Compound & Symmetry & Case & Functional & Result \\
\hline
Ag$_2$Cl$_3$Na(100) & I4/mmm & t$_{film}$ = 3.9 Å & r²SCAN & surface ionization energy 6.2 eV \\
NbS2Br2 & - & I substituting for Br in a sheet, 1 in 12 & r²SCAN+D3(BJ)-ATM & ionization potential 5.9 eV \\